Computed values

We ran r²SCAN on CsAgH2 [I-42d] and found that its formation energy from the elements is -0.1 eV/atom.